{"compound": "Na2NiRh3F12", "space_group": "R-3m", "method": "HSE06", "magnitude of the largest Ni magnetic moment within atomic spheres [Bohr magnetons]": 1.76, "magnitude of the largest Rh magnetic moment within atomic spheres [Bohr magnetons]": 0.25}